Compound  Space group  Case  Theory  Remark  Result
MgS  F-43m  holes  HSE06+SOC  -  Seebeck coefficient at 900 K (doping 1e+18 per cm³) 849 μV/K; Seebeck coefficient at 900 K (doping 1e+19 per cm³) 651 μV/K; Seebeck coefficient at 900 K (doping 1e+20 per cm³) 453 μV/K; Seebeck coefficient at 900 K (doping 1e+21 per cm³) 260 μV/K
MgAgB  P-3m1  spin-orbit: if heavy  r2SCAN  -  logarithmic mean energy of the phonons that couple in r2SCAN, with any correction for spin-orbit coupling 35.5 meV; London penetration depth without defects in r2SCAN, with any correction for spin-orbit coupling 40 nm; coherence length without defects in r2SCAN, with any correction for spin-orbit coupling 3483 nm; spread of the superconducting gap over the Fermi surface in r2SCAN, with any correction for spin-orbit coupling 406 %; product of λ and the phonons' mean square energy in r2SCAN, with any correction for spin-orbit coupling 1294 meV²
CuGa3Hf4  No. 25  -  r2SCAN  -  width of hyperbolic range 0.00 eV; mean interband ε2 from 800 to 2500 nm 31
Ag3AsO3  No. 161  -  LDA  -  volume 13.3 Å³ per atom
Pt(100)/single-layer ZrNCl junction  -  -  r²SCAN+rVV10  -  unrelaxed work of separation 0.443 J/m²; spacing 3.029 Å; work function of the contact 5.812 eV; change of vacuum level on adding the sheet -0.759 eV
BaCuGdSe3  No. 63  at 600 K  r²SCAN+rVV10  -  frequency below which heat is carried (50%) 40 cm-1; frequency below which heat is carried (90%) 107 cm-1
L12 ThRh3(100) grown on orthorhombic MgB4(101)  -  -  r²SCAN+rVV10  -  shortest distance across 2.04 Å; interface dipole 1.87 eV
RuZn11Zr  No. 12  -  r2SCAN  -  mean Bader basin volume (Zr) 16.4 Å³; mean Bader basin volume (Ru) 18.0 Å³; mean Bader basin volume (Zn) 14.3 Å³
Al12PdSc3  No. 123  -  r2SCAN  -  shear modulus 72.4 GPa; Young's modulus 175 GPa; Poisson ratio 0.21; density 3.54 g/cm³; hydrostatic bulk modulus 99.4 GPa; universal anisotropy index 0.01
MnNiO7P2  No. 5  -  r²SCAN+U  -  electron mass (at 31° from a) 4.3 m_e
Ga2HfPt9  No. 123  -  r2SCAN  -  plasma frequency 3.51 eV; rms Fermi velocity 3.51 ×10⁵ m/s; resistivity times mean free path 15.5 ×10⁻¹⁶ Ω m²; lowest plasma frequency 3.45 eV; highest plasma frequency 3.54 eV; resistivity times mean free path along best axis 15.0 ×10⁻¹⁶ Ω m²
F6Li2Re  No. 136  -  r2SCAN  -  volume 11.0 Å³ per atom
Al5As4Ga2Sb3  No. 160  -  PBEsol  -  volume 25.4 Å³ per atom
Cd2HgO3  No. 166  at 300 K  r2SCAN  -  isochoric heat capacity 2.37 MJ/(m³ K); cubic forces at classical thermal displacements percent of harmonic 20
Y4PdTe2Se  P2/m  -  r²SCAN+rVV10  -  resistivity times mean free path along worst axis 36.8 ×10⁻¹⁶ Ω m²
Al7Hf3Pd2  No. 166  -  r2SCAN  -  absorption of a small sphere in water (400 to 700 nm) 12 μm²/μm³; absorption of a small sphere in water (700 to 1350 nm) 4.2 μm²/μm³
GaTi5Zn2  No. 139  -  r2SCAN  -  width of hyperbolic range 0.00 eV; mean interband ε2 from 800 to 2500 nm 39
Mo3S2Se8W2  No. 8  -  r²SCAN+D3(BJ)  -  lattice constant a 13.07 Å; lattice constant b 3.276 Å; lattice constant c 14.76 Å; density 7.473 g/cm³; mean distance to the nearest neighbour 2.475 Å; β of the conventional cell 108.0 °
C10H5F5Fe  No. 11  at 1 GPa  HSE06+D3  -  calculated smallest direct gap 4.832 eV
Rb4Ge(P2S6)2  C2/c  -  r²SCAN+rVV10 shifted to the HSE06 gap  -  refractive index at 589 nm (along b) 2.11; refractive index at 589 nm (at 5° from a) 2.22; refractive index at 589 nm (nearly perpendicular to the ab plane) 2.32
O4WZn2  No. 15  -  r²SCAN+U  -  highest phonon frequency 885 cm-1; highest longitudinal phonon frequency at gamma 878 cm-1; mean phonon frequency 329 cm-1; Debye temperature of the mean phonon frequency 631 K; widest phonon gap 97 cm-1; zero point energy 61.2 meV/atom
NaIn  Fd-3m  (100) surface, ending in NaIn over NaIn  r2SCAN  -  work function 3.20 eV
monoclinic CaGe2O5  -  calcium–germanium anti-site defect pair, charge: 0  r2SCAN  -  energy to exchange two nearby atoms 4.90 eV
MoRu3  No. 194  -  HSE06  without LO-TO splitting  highest zone-center phonon 249 cm⁻¹